We ran HSE06 + spin-orbit coupling on Zr3Pd4Bi4 (I-42m) and found that its intrinsic σ/τ along the a axis at 300 K is 7.3e-05 ×10¹⁸ per Ω m s, its intrinsic σ/τ along the a axis at 600 K is 0.037 ×10¹⁸ per Ω m s, its intrinsic σ/τ along the a axis at 900 K is 0.37 ×10¹⁸ per Ω m s, its c-axis electrical conductivity per relaxation time σ/τ of the undoped material at 300 K is 1.7e-05 ×10¹⁸ per Ω m s, its c-axis electrical conductivity per relaxation time σ/τ of the undoped material at 600 K is 0.014 ×10¹⁸ per Ω m s and its c-axis electrical conductivity per relaxation time σ/τ of the undoped material at 900 K is 0.22 ×10¹⁸ per Ω m s.

When LaCuSn (P63/mmc) is calculated with r²SCAN + spin-orbit coupling (remark: The undoped crystal's own electrons and holes change the coefficient by 10 μV/K or more up to 10²⁰ per cm³ at 300 K, up to 10²¹ at 600 K and up to 10²¹ at 900 K, and the second set's often at heavier doping and lower temperature too. Those values, of which some even have their sign reversed, hang on the overlap, and on giving electrons and holes the same relaxation time. r2SCAN can close a real gap. HSE06 gives these bands no gap), the intrinsic σ/τ along the a axis at 300 K is 100 ×10¹⁸ per Ω m s, the intrinsic σ/τ along the a axis at 600 K is 100 ×10¹⁸ per Ω m s, the intrinsic σ/τ along the a axis at 900 K is 100 ×10¹⁸ per Ω m s, the c-axis electrical conductivity per relaxation time σ/τ of the undoped material at 300 K is 27 ×10¹⁸ per Ω m s, the c-axis electrical conductivity per relaxation time σ/τ of the undoped material at 600 K is 29 ×10¹⁸ per Ω m s and the c-axis electrical conductivity per relaxation time σ/τ of the undoped material at 900 K is 35 ×10¹⁸ per Ω m s.

When KLi2As (Pmmn) is calculated with r²SCAN + spin-orbit coupling, the intrinsic σ/τ along the a axis at 600 K is 5.8e-05 ×10¹⁸ per Ω m s, the intrinsic σ/τ along the a axis at 900 K is 0.0046 ×10¹⁸ per Ω m s, the σbb/τ at zero doping and T = 600 K is 4.8e-05 ×10¹⁸ per Ω m s, the σbb/τ at zero doping and T = 900 K is 0.0041 ×10¹⁸ per Ω m s, the c-axis electrical conductivity per relaxation time σ/τ of the undoped material at 600 K is 3.3e-05 ×10¹⁸ per Ω m s and the c-axis electrical conductivity per relaxation time σ/τ of the undoped material at 900 K is 0.0030 ×10¹⁸ per Ω m s.

When chalcopyrite CuInSe2 (I-42d) is calculated with r²SCAN + spin-orbit coupling (remark: The undoped crystal's own electrons and holes change the coefficient by 10 μV/K or more up to 10¹⁹ per cm³ at 300 K, up to 10²⁰ at 600 K and up to 10²⁰ at 900 K, and the second set's often at heavier doping and lower temperature too. Those values, of which some even have their sign reversed, hang on the gap, and on giving electrons and holes the same relaxation time. r2SCAN can close a real gap), the intrinsic σ/τ along the a axis at 300 K is 0.47 ×10¹⁸ per Ω m s, the intrinsic σ/τ along the a axis at 600 K is 1.4 ×10¹⁸ per Ω m s, the intrinsic σ/τ along the a axis at 900 K is 2.8 ×10¹⁸ per Ω m s, the c-axis electrical conductivity per relaxation time σ/τ of the undoped material at 300 K is 0.43 ×10¹⁸ per Ω m s, the c-axis electrical conductivity per relaxation time σ/τ of the undoped material at 600 K is 1.2 ×10¹⁸ per Ω m s and the c-axis electrical conductivity per relaxation time σ/τ of the undoped material at 900 K is 2.5 ×10¹⁸ per Ω m s.

We ran r²SCAN + spin-orbit coupling on SbAs3Se6 (P2_1/m) (remark: The undoped crystal's own electrons and holes change the coefficient by 10 μV/K or more up to 10¹⁸ per cm³ at 600 K and up to 10¹⁹ at 900 K, and the second set's often at heavier doping and lower temperature too. Those values, of which some even have their sign reversed, hang on the gap, and on giving electrons and holes the same relaxation time. r2SCAN usually makes a gap too narrow. HSE06 gives these bands a gap of 0.91 eV) and found that its undoped electrical conductivity over relaxation time along the best-conducting direction at 300 K is 3.9e-05 ×10¹⁸ per Ω m s, its undoped electrical conductivity over relaxation time along the best-conducting direction at 600 K is 0.044 ×10¹⁸ per Ω m s, its undoped electrical conductivity over relaxation time along the best-conducting direction at 900 K is 0.54 ×10¹⁸ per Ω m s, its undoped electrical conductivity over relaxation time along the second principal axis at 300 K is 1.5e-05 ×10¹⁸ per Ω m s, its undoped electrical conductivity over relaxation time along the second principal axis at 600 K is 0.014 ×10¹⁸ per Ω m s and its undoped electrical conductivity over relaxation time along the second principal axis at 900 K is 0.15 ×10¹⁸ per Ω m s.

When La2SnS5 (Pbam) is calculated with r²SCAN + spin-orbit coupling (remark: The undoped crystal's own electrons and holes change the coefficient by 10 μV/K or more up to 10¹⁸ per cm³ at 300 K, up to 10¹⁹ at 600 K and up to 10²⁰ at 900 K, and the second set's often at heavier doping and lower temperature too. Those values, of which some even have their sign reversed, hang on the gap, and on giving electrons and holes the same relaxation time. r2SCAN usually makes a gap too narrow. HSE06 gives these bands a gap of 0.60 eV), the c-axis electrical conductivity per relaxation time σ/τ of the undoped material at 300 K is 0.028 ×10¹⁸ per Ω m s, the c-axis electrical conductivity per relaxation time σ/τ of the undoped material at 600 K is 0.56 ×10¹⁸ per Ω m s and the c-axis electrical conductivity per relaxation time σ/τ of the undoped material at 900 K is 2.0 ×10¹⁸ per Ω m s.

We ran r²SCAN + spin-orbit coupling on InGeTe3 (R-3) (remark: The undoped crystal's own electrons and holes change the coefficient by 10 μV/K or more up to 10¹⁹ per cm³ at 900 K, and the second set's often at heavier doping and lower temperature too. Those values hang on the gap, and on giving electrons and holes the same relaxation time. r2SCAN usually makes a gap too narrow. HSE06 gives these bands a gap of 0.95 eV) and found that its intrinsic σ/τ along the a axis at 600 K is 0.0077 ×10¹⁸ per Ω m s, its intrinsic σ/τ along the a axis at 900 K is 0.16 ×10¹⁸ per Ω m s, its c-axis electrical conductivity per relaxation time σ/τ of the undoped material at 600 K is 0.0035 ×10¹⁸ per Ω m s and its c-axis electrical conductivity per relaxation time σ/τ of the undoped material at 900 K is 0.085 ×10¹⁸ per Ω m s.

We ran r²SCAN + spin-orbit coupling on BiCuO2 (P2_1/m) (remark: The undoped crystal's own electrons and holes change the coefficient by 10 μV/K or more up to 10¹⁹ per cm³ at 900 K, and the second set's often at heavier doping and lower temperature too. Those values, of which some even have their sign reversed, hang on the gap, and on giving electrons and holes the same relaxation time. r2SCAN usually makes a gap too narrow. HSE06 gives these bands a gap of 1.75 eV) and found that its intrinsic conductivity per unit relaxation time (σ/τ) at T = 600 K is 0.00094 ×10¹⁸ per Ω m s and its intrinsic conductivity per unit relaxation time (σ/τ) at T = 900 K is 0.037 ×10¹⁸ per Ω m s.